Simulation summary

- K3Zn2MnF9 [P4/mmm]: r2SCAN+U unit cell volume 206.5 Å³, number of atoms in the cell 15
- LiYSe2 [I41/amd]: mBEEF unit cell volume (Z = 4) 375.3 Å³, volume per atom 23.46 Å³